DFT results

compound; symmetry; case; functional; remark; result
Ca₂RhO₄; Cmmm; -; HSE06; -; theoretical band gap 1.6 eV
W₂MnPtNi₂; P4mm; ε_biax = +1.6% in the (100) plane; PET-OMat-S (machine-learned potential); -; "energy relative to the unstrained cell 4.114 meV/atom; mean in-plane stress, positive in tension 3.507 GPa"
SrTeO3·H2O; P21/c; electrons; r2SCAN with spin–orbit coupling; -; "highest power factor over relaxation time (300 K) 6.0 ×10¹⁰ W/(m K² s); highest power factor over relaxation time (600 K) 12 ×10¹⁰ W/(m K² s); highest power factor over relaxation time (900 K) 14 ×10¹⁰ W/(m K² s)"
Mo₃S₅Se; R3; in the unit cell of Zr₃S₅Se; HSE06; -; theoretical band gap 1.1 eV
MgHg₂S₃; Cc; uniaxial ε_[010] = +3.6%, ε_⊥ = 0; GGA-PBEsol; -; lowest optical phonon at the zone centre (negative if imaginary) 26.47 cm⁻¹
CaSb₂F₁₂; C2; nanosheet, number of layers: 2; r2SCAN+D3(BJ); -; cleavage energy 0.2 J/m²
Ca2CdNpO6; R3; -; r2SCAN+U; -; "energy above hull 31 meV/atom; density 6.12 g/cm³"
NaInW2O8; P2/c; -; PBE0; -; theoretical band gap 5.6 eV
Hf₃Cr₂In₃; Immm; ↑↓↑↓ spin stacking of (010) planes; HSE06; -; net moment 0.0 μB per atom
RTP (RTP); -; gallium incorporated on the titanium sublattice, position 4a, x/a = 0.25, y/b = 0.76, z/c = 0.82; r2SCAN with HSE06 band edges; -; "zero phonon line (electron capture at charge 0) 3.49 eV; relaxation energy (electron capture at charge 0) 1.65 eV; mean phonon energy (electron capture at charge 0) 68 meV; lower bound on the Huang Rhys factor (electron capture at charge 0) 24.2; classical barrier to nonradiative capture (electron capture at charge 0) 0.51 eV; emission peak if radiative (electron capture at charge 0) 1.84 eV"
Fe₂Ga₂O₅; P-3m1; -; PBEsol+DMFT; -; "largest lasting moment of a d shell in the paramagnet 3.851 μB; largest instantaneous moment of a d shell 3.872 μB"
Sc₂IrGe; P2₁/m; -; r²SCAN; -; energy of formation -0.9 eV per atom
SrZnPF; P4/nmm; strontium-site vacancy, under the most favorable growth conditions for the defect; r2SCAN with HSE06 band edges; -; "formation energy with Fermi level at valence band top (charge 0) 3.34 eV; formation energy with Fermi level at valence band top (charge -1) 3.40 eV; formation energy with Fermi level at valence band top (charge -2) 3.60 eV"
YZr₂Zn; P4mm; -; r²SCAN; -; "field gradient Vzz (Y) -4.72 ×10²¹ V/m²; field gradient's asymmetry (Y) 0.00; field gradient Vzz (Zn) -0.94 ×10²¹ V/m²; field gradient's asymmetry (Zn) 0.00; quadrupole coupling size (Zn) 2.76 MHz; highest NQR line (Zn) 0.829 MHz"
HfMn₂; P6₃/mmc; -; r²SCAN; -; "shear modulus 84.6 GPa; Young's modulus 191 GPa; Poisson ratio 0.13; density 10.1 g/cm³; hydrostatic bulk modulus 85.2 GPa; universal anisotropy index 0.01"
C16H12Cu2HgI4N2S; C2/c; -; r2SCAN+rVV10; -; "energy above hull 214 meV/atom; cohesive energy 4.73 eV/atom; density 3.31 g/cm³; formation energy with spin-orbit coupling -0.020 eV/atom"
SrPtIn₂; Cmcm; -; r²SCAN; -; energy of formation -0.8 eV per atom
CsK₃Tl₂Br₆; C2/m; -; r2SCAN+rVV10; -; "electron density of states mass 0.80 m_e; effective density of conduction states at 300 K 1.8e+19 per cm³; distance to the next conduction band 0.04 eV; hole mass 2.2 m_e; hole density of states mass 2.3 m_e; effective density of valence states at 300 K 8.7e+19 per cm³"
Ga2Te3; Cc; O on Te's site, site 4a at 0.13 0.42 0.36, in the growth that favours it most; r2SCAN+rVV10 with HSE06 band edges; -; "formation energy with Fermi level at valence band top (charge 0) 1.16 eV; formation energy with Fermi level at valence band top (charge -1) 2.62 eV; formation energy with Fermi level at valence band top (charge -2) 3.50 eV"
YInSeS; P-6m2; -; r2SCAN+rVV10 and r2SCAN; -; "largest shear thickness coupling k2 0.4 %; largest clamped film e31f 0.20 C/m²; largest harvesting figure 0.18 GPa"
full-Heusler Co₂TiSi; -; neutral cobalt-site vacancy, under cobalt-rich conditions; r²SCAN; -; defect formation energy 0.9 eV
MgZrO3; R3c; -; r²SCAN; -; "field gradient Vzz (Mg) 0.60 ×10²¹ V/m²; field gradient's asymmetry (Mg) 0.00; quadrupole coupling size (Mg) 2.88 MHz; highest NQR line (Mg) 0.865 MHz; field gradient Vzz (Zr) 5.50 ×10²¹ V/m²; field gradient's asymmetry (Zr) 0.00"
NiPt₄Cu; P4/mmm; -; r²SCAN; -; "elastic constant (C11) 400 GPa; elastic constant (C12) 148 GPa; elastic constant (C13) 198 GPa; elastic constant (C33) 291 GPa; elastic constant (C44) 104 GPa; elastic constant (C66) 68.6 GPa"
ReSbO2F8; P21/c; -; r2SCAN+rVV10; -; theoretical band gap 4.4 eV
Tl₂MnSnCl₆; R-3; (11-20) surface plane, d_slab = 7.4 Å; HSE12; "not the ground state; doubtful: the result may have an error that comes from the set-up or the analysis"; largest spin moment on one atom 4.495 μB
RbCuTiTe2Se; P21/m; -; r2SCAN+rVV10; -; "plasma frequency 1.01 eV; rms Fermi velocity 2.69 ×10⁵ m/s; resistivity times mean free path 148 ×10⁻¹⁶ Ω m²; lowest plasma frequency 0.10 eV; highest plasma frequency 1.59 eV; resistivity times mean free path along best axis 62.1 ×10⁻¹⁶ Ω m²"
ScFeCo₂C; P4/mmm; -; r²SCAN; -; "states at the Fermi level per eV per atom of its element (Sc 3d) 0.057; states at the Fermi level per eV per atom of its element (Fe 3d) 0.46; states at the Fermi level per eV per atom of its element (Co 3d) 0.50; states at the Fermi level per eV per atom of its element (C 2p) 0.19"
Cs₈NaLi₃Ge₁₂As₄; R3; -; r²SCAN; -; volume 33 Å³ per atom
La₂YCo₂; C2/c; -; r²SCAN; -; "plasma frequency 2.02 eV; rms Fermi velocity 2.49 ×10⁵ m/s; resistivity times mean free path 32.2 ×10⁻¹⁶ Ω m²; lowest plasma frequency 1.89 eV; highest plasma frequency 2.22 eV; resistivity times mean free path along best axis 26.5 ×10⁻¹⁶ Ω m²"
BaZn₂Si₂; I4/mmm; (001) surface plane, terminated by a half layer of Ba over Si; r²SCAN; -; surface energy 1.0 J/m²
TaW2MoP4; P3m1; -; r²SCAN; -; energy of formation -0.6 eV per atom
YbNiIr; Imma; 193Ir Mössbauer spectroscopy; r²SCAN; -; isomer shift against Ir metal (Ir) 1.57 mm/s